Compound & Symmetry & Case & Theory & Remark & Result \\
\hline
Zn5Sr & P6/mmm & - & DFT-r2SCAN & - & phonon cutoff frequency 222 1/cm; DOS-weighted average phonon frequency ω_av 122 1/cm; Θ_D from the first moment of the phonon DOS 234 K; largest gap in the phonon spectrum 0 1/cm; zero-point energy 22.7 meV atom⁻¹; gravimetric heat capacity at constant volume (298 K) 0.350 kJ/(kg K) \\
RhHoSi & Pnma & - & DFT-r2SCAN & 4f levels left out & computed bandgap energy 0.00 eV \\
U2AcCs3S9 & P-3m1 & - & r²SCAN+rVV10 shifted to the HSE06 gap & - & refractive index at 589 nm (E ⊥ c) 1.90; refractive index along the c axis at 589 nm 3.00 \\
TiY5As6 & C2/m & - & DFT-r2SCAN & - & reflectivity at 450 nm 40 %; reflectivity at 550 nm 39 %; reflectivity at 633 nm 40 %; reflectivity at 650 nm 40 % \\
LaCN2Br & P2_1/m & - & DFT-r2SCAN & without LO-TO splitting & highest Γ-point phonon frequency 2041 1/cm \\
PtCuPS2 & Cmc2_1 & - & DFT-r2SCAN & - & hole effective mass along the a axis 0.29 m0; hole effective mass along b 0.70 m0; hole effective mass along [001] 0.88 m0 \\
HgAsS2Br & P2_1/m & - & r²SCAN+rVV10 & - & effective mass of electrons along the crystallographic b axis 0.065 m0; electron effective mass at 3° from the c axis 0.94 m0; electron effective mass at 3° from the normal to the bc plane 14 m0 \\
Sn2ZnRh2 & P4/mbm & - & DFT-r2SCAN & - & elastic stiffness constant C11 176 GPa; elastic stiffness constant C12 122 GPa; elastic stiffness constant C13 131 GPa; elastic stiffness constant C33 175 GPa; elastic stiffness constant C44 68.1 GPa; elastic stiffness constant C66 54.2 GPa \\
(11-20) GaCr surface & R-3m & terminated by 2 Ga over 2 Cr & DFT-r2SCAN & - & surface relaxation Δz of the outer Ga atoms (relative to the slab center, outward positive) 0.08 Å \\
GaVO4 & Cmcm & O vacancy, site 8f at 0 0.24 0.03 & r²SCAN with HSE06 band edges & further charges may be stable & (+/0) donor level above the valence band 3.41 eV; (+/0) donor level below the conduction band 1.35 eV; (0/-) acceptor level above the valence band 3.74 eV; (0/-) acceptor level below the conduction band 1.02 eV \\
Cs2Na2ZnAs2 & R-3m & - & r²SCAN+rVV10 shifted to the HSE06 gap & - & refractive index at 589 nm (E ⊥ c) 2.78; refractive index along the c axis at 589 nm 3.46 \\
Sn2AuTe & R3m & - & r²SCAN+rVV10 & - & reflectance trough wavelength 400 nm; reflectivity at the bottom of the spectral dip 63 % \\
Pt4Co & R-3m & - & DFT-r2SCAN & metallic, and in good metals electrons carry most of the heat & Pugh's ductility index (B/G) 3.31; longitudinal acoustic velocity 4.31 km s⁻¹; transverse wave speed c_T 2.00 km s⁻¹; mean acoustic wave velocity 2.25 km s⁻¹; Debye temp. 275 K; κ_min 0.77 W/mK \\
FeNi2Rh & I-4m2 & - & DFT-r2SCAN & - & magnetization M 1.36 Bohr magnetons per atom \\
Pd6HfTe & P4/mmm & - & DFT-r2SCAN & - & real part ε_1 of the complex permittivity for 633 nm light 11; dielectric loss factor ε″ at 633 nm wavelength 20 \\
NiNaAsO4 & R-3 & - & r²SCAN+U & - & VB1–VB2 splitting in the spin channel of the VBM 0.00 eV \\